Calculated properties

According to PBEsol+DMFT, NiAl4 (R-3m) has a Sommerfeld coefficient of 5.510 mJ/(mol K²). According to DFT-r2SCAN, tetragonal Co2Sr5N4 (P4/ncc) has a vibrational entropy at 50 K of 32 J/(mol K), a vibrational entropy at 100 K of 108 J/(mol K), a vibrational entropy at 200 K of 236 J/(mol K), a vibrational entropy at 298 K of 327 J/(mol K), a vibrational entropy at 600 K of 505 J/(mol K) and a vibrational entropy at 1000 K of 641 J/(mol K).